Calculated properties

## Ag₄Fr₃Rb [Pmmm]
DFT (r2SCAN) results
unit cell volume: 350.5 Å³
number of formula units Z: 1
volume per atom: 43.81 Å³

## Ir₂MnPr₂ [C2/m]
PET-OMat-S (machine-learned potential) results
unit cell volume (20 atoms): 438.5 Å³
volume per atom: 21.93 Å³

## ordered Cs₀.₂₅Rb₀.₇₅Au [R-3m]
DFT (r2SCAN) results
unit cell volume (hexagonal axes): 855.1 Å³
number of atoms in the cell: 24
volume per atom: 35.63 Å³

## Ca₃MgS₄ [Cmmm]
DFT (PBEsol) results
unit cell volume (Z = 2): 338.6 Å³
volume per atom: 21.17 Å³